First-principles data

compound  space group  case  method  remark  result
rhombohedral Sr2O(CN2)  R-3m  H_i  DFT-HSE06  -  ε(-/+) − Ev 3.01 eV; Ec − ε(-/+) 1.91 eV
CaMg8Cu4  I4/mmm  -  DFT-r2SCAN  -  Ca 3d partial density of states at the Fermi level per eV per Ca atom 0.87; Cu 3d partial density of states at the Fermi level per eV per Cu atom 0.072
orthorhombic HfTa3Ga2  Fmm2  -  the Boltzmann equation for a metal (r2SCAN, scaled by Ziman's formula, with PBEsol's spin-orbit correction)  -  Ziman resistivity ρe-ph at T = 77 K (r²SCAN plus SOC correction, if any) 8.11 μΩ cm
tetragonal ordered Hf0.5Ti0.5TaGe  I4mm  Pb_Ta, 1 in every 10 substituted  DFT-r2SCAN  -  substitution energy 2.98 eV
tetragonal ordered Hf0.8Zr0.2Zn  P4/mmm  -  DFT-r2SCAN  -  volume per atom 17.8 Å³/atom
cubic Rb2MgMnF6  Fm-3m  spin-unpolarized  WC  -  volume per atom 13.2 Å³/atom
amorphous Sn71Mg29 oxide  -  -  r2SCAN with HSE06's shift  a learned potential made the glass  refractive index at 633 nm 1.986
orthorhombic Ba2TiAs3  Cmcm  -  r2SCAN+rVV10  -  crystal density 5.36 g/cm^3